Calculated properties

[r²SCAN+rVV10] silver antimony ditelluride in #123: cell volume = 110.8 Å³, number of atoms in the cell = 4
[SCAN] ScAu5 in #216: cell volume (Z = 4) = 436.7 Å³